Calculated properties

| Formula | Space group | System | Theory | Remark | Result |
|---|---|---|---|---|---|
| FeTiSbO<sub>6</sub> | P4<sub>2</sub>nm, no. 102 | - | r2SCAN+U | - | distance to the convex hull 6 meV/atom; theoretical density 5.44 g/cm³; formation enthalpy with spin-orbit coupling -2.219 eV/atom |
| La<sub>3</sub>Cu<sub>3</sub>Sb<sub>4</sub> | I-43d, no. 220 | conduction-band electrons | HSE06 with spin–orbit coupling | - | Seebeck coefficient (1e+18 cm⁻³ doping, 300 K) -368 μV/K; Seebeck coefficient (1e+19 cm⁻³ doping, 300 K) -182 μV/K; Seebeck coefficient (1e+20 cm⁻³ doping, 300 K) -56 μV/K |
| Mg<sub>2</sub>CoSn | P6<sub>3</sub>/mmc, no. 194 | - | r2SCAN+rVV10 | - | V/N 18 Å3/atom |
| Ti2Zn2In | Cmmm | - | r²SCAN | - | magnetic moment per atom 0.0 μB/atom |
| K<sub>2</sub>PbTeO<sub>6</sub> | R3, no. 146 | - | r²SCAN | - | distance to the convex hull 0.0 meV/atom; E<sub>coh</sub> 3.80 eV/atom; theoretical density 5.21 g/cm³; formation enthalpy with spin-orbit coupling -1.381 eV/atom |
| BiMg<sub>2</sub>InO<sub>6</sub> | R3, no. 146 | valence-band holes | r2SCAN with spin–orbit coupling | - | maximum S²σ/τ at room temperature 27 ×10¹⁰ W/(m K² s); maximum S²σ/τ at 600 K 32 ×10¹⁰ W/(m K² s); maximum S²σ/τ at 900 K 31 ×10¹⁰ W/(m K² s) |
| MnGe3I8 | R-3m | - | r2SCAN+U+rVV10 | - | m<sub>e</sub>* 0.40 m_e |
| ordered CdSe<sub>0.75</sub>Te<sub>0.25</sub> | R-3m, no. 166 | - | LDA | doubtful: it includes the strain energy of another functional's geometry | heat of formation -0.4 eV/atom |
| LaYGa2O6 | Pmc21 | - | r2SCAN shifted to the HSE06 gap | - | long-wavelength limit of the optical refractive index n<sub>∞</sub> 2.02; ε<sub>inf</sub> 4.07; refractive index n (λ = 589 nm) 2.05; long-wavelength birefringence 0.019; birefringence at 589 nm 0.020; Abbe no. 46 |
| BaMg<sub>2</sub>AuIn | I4mm, no. 107 | - | r²SCAN | - | λ at the reflectance dip 660 nm; reflectance at the dip 61 % |
| Laves phase Ti<sub>2</sub>Ni<sub>3</sub>Si | - | - | r²SCAN | - | bulk modulus B<sub>0</sub> 198 GPa |
| ordered Hf<sub>0.5</sub>Zr<sub>0.5</sub>O<sub>2</sub> | Pc, no. 7 | Y dopant on a Zr site neighboring a Sr dopant on a Hf site (Y<sub>Zr</sub>–Sr<sub>Hf</sub>), modeled as an ordered alloy | HSE | the host may rearrange around Sr_Hf–Y_Zr(0) | binding energy E<sub>b</sub> for neutral defects (energy released on pairing) 0.34 eV |
| InGa<sub>5</sub>As<sub>5</sub>Sb | P3m1, no. 156 | - | HISS | - | computed direct band gap 0.686 eV; hole effective mass m<sub>h</sub>* harmonically averaged over directions 0.178 m_e |
| Ba2Sr6PdAu | Fm-3m | - | r²SCAN | - | interband contribution to ε<sub>2</sub> at 0.5 eV 39; interband contribution to ε<sub>2</sub> at 0.75 eV 42; interband contribution to ε<sub>2</sub> at 1 eV 26; interband contribution to ε<sub>2</sub> at 1.25 eV 14; interband contribution to ε<sub>2</sub> at 1.5 eV 13; interband contribution to ε<sub>2</sub> at 2 eV 9.2 |
| K<sub>2</sub>LiNpSe<sub>4</sub> | P2/m, no. 10 | - | r2SCAN+rVV10 | - | zz component of the Li electric-field-gradient tensor in its principal axis system -0.025 ×10²¹ V/m²; asymmetry parameter η of the Li EFG tensor 0.73; magnitude of C<sub>Q</sub>(Li) 0.024 MHz; highest NQR transition frequency for Li 0.013 MHz |
| BaPt<sub>2</sub>CuGa<sub>4</sub> | R-3m, no. 166 | - | r²SCAN | - | V/N 19 Å3/atom |